Compound  Symmetry  Functional  Result
La2Ir4CuSn3  P-4m2, #115  r2SCAN  elastic constant (C11) 181 GPa; elastic constant (C12) 103 GPa; elastic constant (C13) 120 GPa; elastic constant (C33) 192 GPa; elastic constant (C44) 30.5 GPa; elastic constant (C66) 40.7 GPa
SrPdPt2Ge2  P-3m1, #164  r2SCAN  elastic constant (C11) 204 GPa; elastic constant (C12) 111 GPa; elastic constant (C13) 64.4 GPa; elastic constant (C33) 113 GPa; elastic constant (C44) 39.5 GPa; elastic constant (C14) 23.1 GPa
C3H14Cl5N  Cc, #9  r2SCAN+rVV10  elastic constant (C44) 5.7 GPa; elastic constant (C55) 3.3 GPa; elastic constant (C66) 3.5 GPa; elastic constant (C15) 0.8 GPa; elastic constant (C25) 0.9 GPa; elastic constant (C35) -0.4 GPa
GaCrO3  C2/c, #15  r2SCAN+U  elastic constant (C11) 282 GPa; elastic constant (C12) 138 GPa; elastic constant (C13) 129 GPa; elastic constant (C22) 310 GPa; elastic constant (C23) 137 GPa; elastic constant (C33) 338 GPa
Y3RuPt2In2Sn  Amm2  r2SCAN  elastic constant (C11) 130 GPa; elastic constant (C12) 87.1 GPa; elastic constant (C13) 88.9 GPa; elastic constant (C22) 175 GPa; elastic constant (C23) 87.9 GPa; elastic constant (C33) 169 GPa
SrLaNiO4  Cmcm, #63  r2SCAN+U  elastic constant (C44) 78.6 GPa; elastic constant (C55) 102 GPa; elastic constant (C66) 77.3 GPa
LaScNi2Al4  Amm2, #38  r2SCAN  elastic constant (C44) 36.3 GPa; elastic constant (C55) 53.8 GPa; elastic constant (C66) 96.2 GPa
C13H21NaO4  P1, #1  r2SCAN+rVV10  elastic constant (C24) 2.7 GPa; elastic constant (C25) 0.1 GPa; elastic constant (C26) -0.2 GPa; elastic constant (C34) 3.9 GPa; elastic constant (C35) 0.0 GPa; elastic constant (C36) -0.1 GPa